DFT results

At the r2SCAN+rVV10 and r2SCAN level, SnNa₈Sb₄ in Fd-3m shows a Frohlich constant for electrons of 0.551, an e⁻ polaron binding energy of 12 meV, an effective mass of the electron polaron of 0.20 m0, an α_h of 1.62, a polaron binding energy E_p (holes) of 35 meV and a mean longitudinal optical phonon energy of 21 meV. At the r²SCAN level, ordered LiTe₀.₅S₁.₅ in P2₁/c shows a Frohlich constant for electrons of 1.21, an e⁻ polaron binding energy of 45 meV, an effective mass of the electron polaron of 0.44 m0, an α_h of 1.12, a polaron binding energy E_p (holes) of 41 meV and a m* (hole polaron) of 0.59 m0. At the r2SCAN+rVV10 and r2SCAN level, AuAlTe2 in Ibam shows a Frohlich constant for electrons of 0.149, an e⁻ polaron binding energy of 5.4 meV, an effective mass of the electron polaron of 0.24 m0, an α_h of 0.200, a polaron binding energy E_p (holes) of 7.2 meV and a m* (hole polaron) of 0.37 m0. According to r2SCAN+rVV10 and r2SCAN, orpiment (As2S3) in P21/c has a Frohlich constant for electrons of 0.838, an e⁻ polaron binding energy of 28 meV, an effective mass of the electron polaron of 1.3 m0, an α_h of 0.963, a polaron binding energy E_p (holes) of 32 meV and a m* (hole polaron) of 1.5 m0. At the r²SCAN level, AlCo₄CuSe₈ in F-43m shows a Frohlich constant for electrons of 0.042, an e⁻ polaron binding energy of 1.4 meV, an effective mass of the electron polaron of 0.82 m0, an α_h of 0.072, a polaron binding energy E_p (holes) of 2.5 meV and a m* (hole polaron) of 4.1 m0. According to r²SCAN, PrVO4 in I41/amd has a Frohlich constant for electrons of 2.69, an e⁻ polaron binding energy of 168 meV, an effective mass of the electron polaron of 1.9 m0, an α_h of 6.27 and a mean longitudinal optical phonon energy of 60 meV. At the r²SCAN level, half-Heusler RhZrSb shows a Frohlich constant for electrons of 0.550, an e⁻ polaron binding energy of 17 meV, an effective mass of the electron polaron of 1.7 m0, an α_h of 0.340, a polaron binding energy E_p (holes) of 10 meV and a m* (hole polaron) of 0.63 m0. According to r²SCAN, 6H-perovskite MgBa₃Sb₂O₉ has a Frohlich constant for electrons of 2.33, an e⁻ polaron binding energy of 121 meV, an effective mass of the electron polaron of 0.65 m0, an α_h of 4.58, a polaron binding energy E_p (holes) of 247 meV and a m* (hole polaron) of 5.3 m0. At the r²SCAN level, SrSnSiO5 in C2/c shows a Frohlich constant for electrons of 2.64, an e⁻ polaron binding energy of 139 meV, an effective mass of the electron polaron of 0.74 m0 and a mean longitudinal optical phonon energy of 51 meV. At the r²SCAN level, Ag₂GeSiS₄ in Pmn2₁ shows a Frohlich constant for electrons of 1.73, an e⁻ polaron binding energy of 43 meV, an effective mass of the electron polaron of 0.97 m0 and a mean longitudinal optical phonon energy of 25 meV. At the r²SCAN level, BiSnSbO6 in P-31c shows a Frohlich constant for electrons of 1.97, an e⁻ polaron binding energy of 109 meV, an effective mass of the electron polaron of 0.67 m0, an α_h of 2.34, a polaron binding energy E_p (holes) of 130 meV and a m* (hole polaron) of 1.1 m0. According to r²SCAN, SnGaInO₅ in P2/m has a Frohlich constant for electrons of 1.20, an e⁻ polaron binding energy of 80 meV, an effective mass of the electron polaron of 0.31 m0 and a mean longitudinal optical phonon energy of 65 meV. According to r²SCAN, Cs₂SiF₆ in Fm-3m has a Frohlich constant for electrons of 5.21, an e⁻ polaron binding energy of 157 meV, an effective mass of the electron polaron of 2.3 m0, an α_h of 45.0 and a mean longitudinal optical phonon energy of 28 meV. At the r²SCAN level, TaInZn₂N₄ in Pmn2₁ shows a Frohlich constant for electrons of 0.840, an e⁻ polaron binding energy of 59 meV, an effective mass of the electron polaron of 0.64 m0, an α_h of 1.34, a polaron binding energy E_p (holes) of 95 meV and a m* (hole polaron) of 1.8 m0. At the r²SCAN level, WNb₂Ba₄O₁₂ in R3m shows a Frohlich constant for electrons of 3.57, an e⁻ polaron binding energy of 220 meV and a mean longitudinal optical phonon energy of 59 meV. At the r²SCAN level, cubic Na₃PSe₄ in I-43m shows a Frohlich constant for electrons of 2.49, an e⁻ polaron binding energy of 50 meV, an effective mass of the electron polaron of 0.88 m0, an α_h of 3.29, a polaron binding energy E_p (holes) of 67 meV and a m* (hole polaron) of 2.3 m0. According to r²SCAN, Cu2Nb8O21 in C2/m has a Frohlich constant for electrons of 2.17, an e⁻ polaron binding energy of 158 meV and a mean longitudinal optical phonon energy of 71 meV. According to r²SCAN, Al₃Ca₃N₅ in P-1 has a Frohlich constant for electrons of 1.46, an e⁻ polaron binding energy of 87 meV, an effective mass of the electron polaron of 0.51 m0, an α_h of 3.46 and a polaron binding energy E_p (holes) of 215 meV. According to r²SCAN, ZnNa₂O₂ in P2₁/c has a Frohlich constant for electrons of 1.77, an e⁻ polaron binding energy of 99 meV, an effective mass of the electron polaron of 0.46 m0, an α_h of 4.85, a polaron binding energy E_p (holes) of 284 meV and a mean longitudinal optical phonon energy of 54 meV. According to r²SCAN, Cd4OS3 in Pmn21 has a Frohlich constant for electrons of 0.533, an e⁻ polaron binding energy of 22 meV, an effective mass of the electron polaron of 0.16 m0, an α_h of 1.43, a polaron binding energy E_p (holes) of 59 meV and a mean longitudinal optical phonon energy of 41 meV. According to r²SCAN, BaSi2-type SrGe₂ has a Frohlich constant for electrons of 0.586, an e⁻ polaron binding energy of 9.7 meV, an effective mass of the electron polaron of 0.49 m0, an α_h of 0.435, a polaron binding energy E_p (holes) of 7.3 meV and a m* (hole polaron) of 0.30 m0. According to r²SCAN, KIn₃Cr₂O₁₄H₆ in R-3m has a Frohlich constant for electrons of 9.99, an α_h of 4.11, a polaron binding energy E_p (holes) of 201 meV and a mean longitudinal optical phonon energy of 44 meV. According to r²SCAN, Sr2Cu2TeSF2 in P4mm has a Frohlich constant for electrons of 1.39, an e⁻ polaron binding energy of 44 meV, an effective mass of the electron polaron of 0.48 m0 and a mean longitudinal optical phonon energy of 31 meV. According to r²SCAN, Be₃(PO₄)₂·2H₂O in C2/c has a Frohlich constant for electrons of 2.26, an e⁻ polaron binding energy of 210 meV, an effective mass of the electron polaron of 0.86 m0 and a mean longitudinal optical phonon energy of 90 meV.